First-principles data

1. Co5Ni2 [C2/m, #12], (001) face, outermost layer Co, subsurface Ni, Co, Co and Co: DFT-r2SCAN surface energy per unit area 2.7 J m-2
2. Fe4SiAs3 [P63/mmc], (11-20) surface: DFT-r2SCAN surface energy per unit area 1.0 J m-2
3. Sn2Nb2O7 [C2/m, #12], (010) face: DFT-r2SCAN surface energy per unit area 0.2 J m-2
4. Ba8Ta9O27 [P4/mmm, #123], (001) face: DFT-r2SCAN surface energy per unit area 1.2 J m-2
5. CaNi2GeSb [I4mm, #107], (001) face, non-spin-polarized: DFT-r2SCAN surface energy per unit area 0.9 J m-2
6. HfGa2-type TiAl2, (001) face: DFT-r2SCAN surface energy per unit area 1.7 J m-2
7. Mg2SnSe4 [Pnma, #62], (121) face, outermost layer Se (out of 3 Se), subsurface 2 Se (out of 3 Se) and Se: r²SCAN+rVV10 surface energy per unit area 0.5 J m-2
8. Mo8Ga41 [R-3, #148], (10-10) face: DFT-r2SCAN surface energy per unit area 1.0 J m-2
9. YPd5Ag4 [Cmmm, #65], (010) face: DFT-r2SCAN surface energy per unit area 1.1 J m-2
10. CaGa2B2O7 [Cmcm, #63], (011) face: DFT-r2SCAN surface energy per unit area 1.2 J m-2
11. Ca4ZnAl [P4/mmm], (110) surface, 7.8 Å film: MACE-MPA-0 (machine-learned potential) surface energy per unit area 0.6 J m-2
12. Ag7Al3 [C2/m, #12], (510) face: DFT-r2SCAN surface energy per unit area 0.9 J m-2
13. MnIr4 [I4/m, #87], (110) face, 4.2 Å thick film: DFT-HSE06 (remark: not the ground state; doubtful: it includes the strain energy of another functional's geometry) surface energy per unit area 3.4 J m-2
14. ScHf6N [C2/c, #15], (11-2) face: DFT-r2SCAN surface energy per unit area 2.1 J m-2
15. Cs2MgGeTe4 [Fddd], (021) surface: r²SCAN+rVV10 surface energy per unit area 0.2 J m-2
16. ZrNb3Mn6Fe2 [P3m1, #156], (11-20) face: DFT-r2SCAN surface energy per unit area 2.2 J m-2
17. Gd2YO3BrF2 [P-3m1, #164], (10-13) face: r²SCAN+rVV10 surface energy per unit area 0.8 J m-2
18. Sr4CdSn11O16 [P1, #1], (100) face: DFT-r2SCAN surface energy per unit area 0.4 J m-2
19. Al2BiSbO8 [Cmmm, #65], (100) face, 9.6 Å thick film: MACE-MPA-0 (machine-learned potential) surface energy per unit area 1.2 J m-2
20. Pd4Te [Fdd2, #43], (051) face: DFT-r2SCAN surface energy per unit area 1.1 J m-2
21. NdRh2Si2 [I4/mmm], (101) surface, ending in Si over Rh: DFT-r2SCAN surface energy per unit area 1.9 J m-2
22. Rb2TeCl2Br4 [I4/m, #87], (101) face, 12.2 Å thick film: rev-vdW-DF2 (remark: doubtful: it includes the strain energy of another functional's geometry) surface energy per unit area 0.1 J m-2
23. K5Ti6Te12 [P1, #1], (011) face: r²SCAN+rVV10 surface energy per unit area 0.2 J m-2
24. Ti6N [P-31m, #162], (11-21) face: DFT-r2SCAN surface energy per unit area 2.3 J m-2
25. NaFeF3 [Cmcm, #63], (130) face, outermost layer NaF, subsurface 2 F: r²SCAN+U surface energy per unit area 0.5 J m-2
26. LaIr2Ga3 [Cmcm, #63], (010) face: DFT-r2SCAN surface energy per unit area 1.1 J m-2
27. BaSrYNbO6 [F-43m, #216], (311) face: DFT-r2SCAN (remark: perhaps lowered by a distortion) surface energy per unit area 1.2 J m-2
28. LiTaFe2Si2 [P-3m1, #164], (0001) face: DFT-r2SCAN surface energy per unit area 0.7 J m-2
29. YBiTe3 [R3m, #160], (01-18) face: r²SCAN+rVV10 surface energy per unit area 0.5 J m-2
30. normal spinel MgIn2O4, (210) face: DFT-r2SCAN surface energy per unit area 1.5 J m-2
31. IrBiP [P2_1/c, #14], (001) face, 5.9 Å thick film: mBEEF (remark: doubtful: it includes the strain energy of another functional's geometry) surface energy per unit area 1.1 J m-2
32. zinc blende Ge0.5Si0.5, (111) face: r²SCAN+rVV10 (remark: may be polar) surface energy per unit area 1.7 J m-2